Simulation summary

Calculations on RbRhP (P4/nmm) with anisotropic Eliashberg theory in r2SCAN yield a Tc (anisotropic Eliashberg, r2SCAN, any SOC correction included) of 0.0 K.

With anisotropic Eliashberg theory in r2SCAN, we obtain for Mo (Im-3m) a Tc (anisotropic Eliashberg, r2SCAN, any SOC correction included) of 1.0 K.